DFT results

## TiSn2PtTe8 (Cm)
r2SCAN+rVV10 results
mean distance from the Te site to its 3 nearest neighbours: 2.857 Å